Within r2SCAN+rVV10 with HSE06 band edges, Alᵢ in InAl₂As₃ (Cc) (defect formation energy minimized over growth conditions) (remark: further charges may be stable) is found to have a formation energy with Fermi level at valence band top (charge +3) of 0.66 eV, a formation energy with Fermi level at valence band top (charge +2) of 1.52 eV, a formation energy with Fermi level at valence band top (charge +1) of 2.73 eV and a formation energy with Fermi level at valence band top (charge 0) of 4.75 eV. a (0 0 1)-oriented Ca₅Si₂N₆ surface (C2/m) (a half layer of Ca termination above Si, from the bulk band edges) was studied in DFT (r2SCAN) (remark: The ionisation energy lies outside the usual range, so it may be wrong), where its surface electron affinity equals -1.37 eV.